First-principles data

the vanadium disulfide–1L-InSe interface was studied in r2SCAN+rVV10, where its unrelaxed work of separation equals 0.258 J/m², its spacing equals 3.316 Å, its work function of the contact equals 5.677 eV and its change of vacuum level on adding the sheet equals -0.258 eV.

Electron transport in Sb3AsS6 (Pmc2_1, no. 26) was studied in r2SCAN with spin–orbit coupling (remark: The undoped crystal's own electrons and holes change the coefficient by 10 μV/K or more up to 10¹⁸ per cm³ at 900 K, and the second set's often at heavier doping and lower temperature too. Those values hang on the gap, and on giving electrons and holes the same relaxation time. r2SCAN usually makes a gap too narrow. HSE06 gives these bands a gap of 1.42 eV), where its highest power factor over relaxation time (300 K) equals 4.7 ×10¹⁰ W/(m K² s), its highest power factor over relaxation time (600 K) equals 11 ×10¹⁰ W/(m K² s) and its highest power factor over relaxation time (900 K) equals 19 ×10¹⁰ W/(m K² s).

ScMgPt (Pnma) was studied in DFT (r2SCAN), where its unscreened plasma energy of free electrons equals 3.68 eV, its least unscreened plasma energy over polarisations equals 2.89 eV, its lowest plasmon equals 11.58 eV, its plasmonic quality −ε1/ε2 at 633 nm equals 0.45, its sunlight absorbed by an opaque piece equals 38 % and its daylight through a 10 nm film equals 29 %.

Within r2SCAN with spin–orbit coupling, electron transport in Ag2BiScSe4 (P2/m, no. 10) (remark: The undoped crystal's own electrons and holes change the coefficient by 10 μV/K or more up to 10¹⁸ per cm³ at 600 K and up to 10¹⁹ at 900 K, and the second set's often at heavier doping and lower temperature too. Those values hang on the gap, and on giving electrons and holes the same relaxation time. r2SCAN usually makes a gap too narrow. HSE06 gives these bands a gap of 0.70 eV) is found to have a Seebeck coefficient at 900 K (doping 1e+18 per cm³) of -36 μV/K, a Seebeck coefficient at 900 K (doping 1e+19 per cm³) of -372 μV/K, a Seebeck coefficient at 900 K (doping 1e+20 per cm³) of -276 μV/K and a Seebeck coefficient at 900 K (doping 1e+21 per cm³) of -107 μV/K.

Within hybrid DFT (HSE06), MnPd2In (Fm-3m, no. 225) (at 2.5 GPa) is found to have a calculated band gap of 0.00 eV.

TiIrF5 (P-1, no. 2) was studied in r2SCAN+U, where its formation energy equals -2.77 eV per atom.

O on N's site next to a vacancy of N in BN (F-43m) was studied in hybrid DFT (HSE06) (remark: O_N–v_N can rearrange into a lower defect), where its net spin moment (charge +2) equals 0 μB and its net spin moment (charge 0) equals 0 μB.

K on AlAs(110) was studied in r2SCAN with HSE06 band edges (remark: this method failed a lab check: a barrier's change between two contacts on one III–V crystal; this method failed a lab check: a barrier's change between two nitrides or other such compounds on Si or Ge), where its electron barrier equals 0.70 eV and its hole barrier equals 1.30 eV.

Within DFT (PBEsol), CuAlO2 (Pna21) is found to have a lowest optical phonon at the zone centre (negative if imaginary) of 67.06 cm⁻¹.

Within DFT (PBEsol), Co2Al5 (P6_3/mmc, no. 194) (+0.8% biaxial strain in the (11-20) plane) is found to have a calculated band gap of 0.00 eV.

Within DFT (r2SCAN), TlAlSiO4 (Pnma) is found to have a mean on site force constant (Tl) of 31 N/m, a mean on site force constant (Al) of 470 N/m, a mean on site force constant (Si) of 759 N/m and a mean on site force constant (O) of 339 N/m.

TlZrF5 (P2_1/c, no. 14) was studied in hybrid DFT (HSE06), where its calculated band gap equals 5.87 eV.

Within DFT (r2SCAN), AuBe5 (F-43m, no. 216) is found to have a mean Bader charge (Au) of -3.23 e and a mean Bader charge (Be) of 1.42 e.

Within r2SCAN+U, Rb2KNi2F7 (I4/mmm, no. 139) is found to have a calculated least direct gap of 5.19 eV.

NaMnSb (P4/nmm) was studied in DFT (r2SCAN), where its hole mass (in the ab plane) equals 0.44 m_e and its hole mass (along c) equals 4.9 m_e.

A Li–P defect pair (LiGa–PN) in wurtzite GaN (P6_3mc, no. 186) was studied in hybrid DFT (HSE06) (remark: Li_Ga–P_N can rearrange into a lower defect), where its transition level above valence band (-1/-2) equals 1.94 eV and its transition level below conduction band (-1/-2) equals 1.26 eV.

Within DFT (r2SCAN), MgNi2Al (P4/mmm) (+2.25% uniaxial strain along [110], other dimensions held) is found to have a density of states within about 0.2 eV of the Fermi level of 0.546 states/eV per atom, a mean Fermi velocity of 4.870 10⁵ m/s, an energy relative to the unstrained cell of 4.401 meV/atom and a uniaxial stress, positive in tension of 4.945 GPa.

FeCo6 (C2/m, no. 12) was studied in PBEsol+DMFT at 600 K with a fixed double counting, paramagnetic, where its paramagnet's gap by DMFT equals 0.0 eV, its largest instantaneous local moment along one axis by DMFT equals 2.63 μB and its paramagnet's largest lasting local moment along one axis by DMFT equals 2.30 μB.

Within DFT (r2SCAN), a Zr6GaC4(021) slab (Cmcm, no. 63) (top layer a half layer of Zr, then ZrGa) is found to have a surface energy of 2.73 J/m².

Sr2In2O2Te3 (C2/m) (on the lattice of Sr2Bi2O2Te3) was studied in HISS, where its calculated band gap equals 1.00 eV.

Within DFT (r2SCAN), ZnInON (Pmc2_1, no. 26) is found to have a rms displacement along one axis at 298 K (Zn) of 0.085 Å, a rms displacement along one axis at 298 K (In) of 0.080 Å, a rms displacement along one axis at 298 K (O) of 0.083 Å and a rms displacement along one axis at 298 K (N) of 0.084 Å.

Within r2SCAN+U, CaLaMnRuO6 (Pc) is found to have an energy above hull of 4 meV/atom and a density of 5.86 g/cm³.

1T-TiTe2 (P-3m1, no. 164) was studied in optB88-vdW, where its formation energy equals -0.72 eV per atom. In the lab, it shows a formation enthalpy of -0.736 eV/atom.

a film of crystalline OsW on a-Al2O3, with 2 interfacial O atoms per nm² was studied in DFT (r2SCAN) (remark: a learned potential made the glass), where its work function of the parted electrode equals 4.981 eV and its unrelaxed work of separation equals 2.089 J/m².